Simulation summary

| Crystal | Space group | Method | Theoretical band gap in one spin channel [eV] |
|---|---|---|---|
| orthorhombic PuBa₃Te₄ | Cmmm | HSE06 | 2.20 |
| Ac3CoMn2O9 | P-3m1 | HSE06 | 3.26 |
| rhombohedral Ba₇GaB₆O₁₈ | R3̄ | HSE06 | 6.22 |
| trigonal Mn₃SeI₇ | P3m1 | HSE06 | 2.94 |
| cubic Cu₆CeO₈Cl | Fm3̄m | HSE06 | 2.72 |